| Crystal | Symmetry | Method | Lightness (L*) | Colour parameter a* | b* value | C* (CIELAB color) |
|---|---|---|---|---|---|---|
| Ag2Pd2Ca3 | No. 65 | r²SCAN | 78 | 0.00 | 9 | 9 |